r2SCAN with HSE06 band edges predicts that the Dy_Ca defect in alpha-CaSiO₃ [C2/c] (Wyckoff position 4e at (0, 0.0, 0.25)) (remark: 4f levels left out) has an E(−/+) - E_VBM of 6.03 eV and an E_CBM - E(−/+) of 0.51 eV.
HSE06 hybrid DFT predicts that F_O–Va_Hf in HfSiO₄ [I4₁/amd] has an E(3−/−) - E_VBM of 1.92 eV and an E_CBM - E(3−/−) of 5.32 eV.
HSE06 hybrid DFT predicts that the N_Se defect in Cu₂Al₂Te₃Se [C2] has an E(−/0) - E_VBM of 0.06 eV and an E_CBM - E(−/0) of 1.99 eV.
HSE06 hybrid DFT gives the C_As defect in Cd₂GeSiAs₄ [I4̄] an E(−/0) - E_VBM of 0.02 eV and an E_CBM - E(−/0) of 0.99 eV.